Computed values

At the DFT (PBEsol) level, V4WO13 (Pmm2) shows a theoretical density of 4.32 g cm⁻³.
According to r2SCAN+rVV10, GdBe13 (Fm-3c) has a theoretical density of 3.43 g cm⁻³, an energy above the lowest-energy combination of other phases of -109 meV per atom, a cohesive energy of 4.10 eV atom⁻¹ and a total density of states (TDOS) at EF of 0.22 per eV per atom. As measured, GdBe13 (Fm-3c) has a density of 3.363 g/cm³ (X-ray density).
At the r2SCAN+rVV10 level, Na2NiBr4 (Cmmm) shows a theoretical density of 3.78 g cm⁻³, an energy above the lowest-energy combination of other phases of 47 meV per atom and a cohesive energy of 3.15 eV atom⁻¹.
At the r2SCAN meta-GGA level, TeSe₃O₈ (Pm) shows a theoretical density of 4.55 g cm⁻³, an energy above the lowest-energy combination of other phases of 25 meV per atom and a cohesive energy of 3.49 eV atom⁻¹.
At the r2SCAN+rVV10 level, the thorium tin iodide ThSnI₆ (P-31c) shows a theoretical density of 5.32 g cm⁻³, an energy above the lowest-energy combination of other phases of 39 meV per atom and a cohesive energy of 3.36 eV atom⁻¹.
At the r2SCAN meta-GGA level, Na2Ni3S4 (Fmmm) shows a theoretical density of 3.58 g cm⁻³ and a cohesive energy of 3.85 eV atom⁻¹.
At the r2SCAN+U level, the iron vanadium oxide Fe₂VO₄ (P2₁) shows a theoretical density of 4.89 g cm⁻³ and an energy above the lowest-energy combination of other phases of 60 meV per atom.
According to r2SCAN+rVV10, the Sr-Au-Zn compound SrAuZn (Pnma) has a theoretical density of 8.39 g cm⁻³, an energy above the lowest-energy combination of other phases of -3 meV per atom, a cohesive energy of 3.06 eV atom⁻¹ and a total density of states (TDOS) at EF of 0.59 per eV per atom.